| formula | symmetry | method | result |
|---|---|---|---|
| Ba$_4$SrAu$_2$O$_8$ | No. 139 | r²SCAN | shear modulus 31.1 GPa; Young's modulus 83.6 GPa; Poisson ratio 0.34; density 7.53 g/cm³; hydrostatic bulk modulus 88.8 GPa; universal anisotropy index 4.1 |
| Ba$_4$As$_2$O(001) [I4/mmm] with a germanium selenide (001) [Pnma] overlayer | - | r²SCAN+rVV10 | work of separation 0.94 J/m²; shortest distance across 2.35 Å; interface dipole 0.35 eV |
| Cd$_2$Zn$_2$TeSe$_3$ (30$\bar{1}$) | No. 5 | r²SCAN | surface energy 0.35 J/m2 |
| NbNiPt5 | P4/mmm | r²SCAN+SOC | spin magnetisation 0.19 T |